First-principles data

We ran r²SCAN on Sn3Y (I4/mmm) and found that its spectral width of the indefinite-permittivity range is 0.00 eV and its absorptive part ε2 of the interband dielectric function averaged from 800 to 2500 nm is 63. When Al3IrPd2Sc3 (P-62m) is calculated with r²SCAN, the spectral width of the indefinite-permittivity range is 0.00 eV and the absorptive part ε2 of the interband dielectric function averaged from 800 to 2500 nm is 42. When AlLaZn2 (Amm2) is calculated with r²SCAN, the spectral width of the indefinite-permittivity range is 0.00 eV and the absorptive part ε2 of the interband dielectric function averaged from 800 to 2500 nm is 46. When In5Mg4Sn2 (P2/m) is calculated with r²SCAN, the spectral width of the indefinite-permittivity range is 0.00 eV and the absorptive part ε2 of the interband dielectric function averaged from 800 to 2500 nm is 80. We ran r²SCAN on LaYSi3 (Cmcm) and found that its spectral width of the indefinite-permittivity range is 0.00 eV and its absorptive part ε2 of the interband dielectric function averaged from 800 to 2500 nm is 40. We ran r²SCAN on As2PdSb (C2/m) and found that its spectral width of the indefinite-permittivity range is 0.00 eV and its absorptive part ε2 of the interband dielectric function averaged from 800 to 2500 nm is 34. We ran r²SCAN on GeLa2Si3 (Pmm2) and found that its spectral width of the indefinite-permittivity range is 0.00 eV and its absorptive part ε2 of the interband dielectric function averaged from 800 to 2500 nm is 39. We ran r²SCAN on CuInMg4 (C2/c) and found that its spectral width of the indefinite-permittivity range is 0.00 eV and its absorptive part ε2 of the interband dielectric function averaged from 800 to 2500 nm is 65.